[PBEsol] sodium actinium ruthenium selenide (NaAc2RuSe6) (#225) (remark: not the ground state): unit-cell volume (Z = 4) = 978.6 Å³